Compound, Symmetry, System, Functional, Maximum distance from O to its first-shell neighbors [Å], Perpendicular strain ε⊥ along the (010) normal [%]
In2GaAlO6, Cm, (010) in-plane biaxial strain of +1%, r2SCAN meta-GGA, 2.183, -0.583